Calculated properties

CdHgOTe (I212121), 1 + 1 superlattice; GGA-PBEsol; reflectance R at λ = 589 nm 37.31 %; optical constant n at 589 nm 2.971; extinction coefficient k at 589 nm 1.785; optical constant n at 193 nm 1.496; extinction coefficient k at 193 nm 1.843